Calculated properties

According to r²SCAN+rVV10, LiRb₂PSe₄ (No. 70) has a conventional cell volume (Z = 8) of 1954 Å³ and a volume per atom of 30.53 Å³.